Computed values

formula & symmetry & system & functional & result \\
\hline
topaz-type Al2GeO4F2 & - & substitutional Sm impurity at the Al site, optimal growth conditions for forming the defect & r²SCAN with HSE06 band edges & formation energy E_f of the defect with charge +1 for a Fermi level at the top of the valence band 1.99 eV; formation energy E_f of the defect with charge 0 for a Fermi level at the top of the valence band 3.26 eV; formation energy E_f of the defect with charge -1 for a Fermi level at the top of the valence band 9.75 eV; formation energy E_f of the defect with charge -2 for a Fermi level at the top of the valence band 15.62 eV \\
Ba1 Sc1 Se2 & R-3m, No. 166 & - & r²SCAN+rVV10 & volume-normalized absorption cross section of a small nanosphere in water (400–700 nm) 6.1 μm²/μm³; volume-normalized absorption cross section of a small nanosphere in water (700–1350 nm) 30 μm²/μm³ \\
In2 S5 Zn2 & R3m, No. 160 & 300 K & r²SCAN+rVV10 & lattice thermal conductivity along the a axis within a single 100 nm grain 3.0 W/(m·K); intragranular κ_lat along the b axis (grain size 100 nm) 3.0 W/(m·K); c-axis κ_ph within one 100 nm crystallite 0.81 W/(m·K) \\
Ge1 Pt4 Sn3 Sr2 & P-4m2, No. 115 & - & r2SCAN & reflectivity at 450 nm 47 %; reflectivity at 550 nm 63 %; reflectivity at 633 nm 66 %; reflectivity at 650 nm 67 % \\
Co1 Fe1 & P-6m2, No. 187 & - & PBEsol+DMFT & maximum long-time d-shell magnetic moment in the paramagnetic phase 1.559 Bohr magnetons; maximum short-time (τ = 0) d-shell moment 2.296 Bohr magnetons \\
Cu3Au-type ZrIr₃ & - & - & RPA@r²SCAN & formation energy per atom -0.79 eV per atom \\
trigonal Te & P3₁21, No. 152 & Teᵢ center & r²SCAN+rVV10 with HSE06 band edges & 0–0 transition energy for hole capture starting from charge state +1 0.39 eV; reorganization energy for hole capture by the q = +1 defect 0.25 eV \\
Ho6 S4 Zn1 & Cmcm, No. 63 & - & r²SCAN, with independent particles & k_film(365 nm) 1.49; film RI at 365 nm 1.73 \\